NaMgSb (space group F-43m) | r2SCAN | magnetic moment 0.00 μB per formula unit
Zr₃P₄S₁₄ (space group C2/m) | r2SCAN+rVV10 | net moment 0.00 μB per formula unit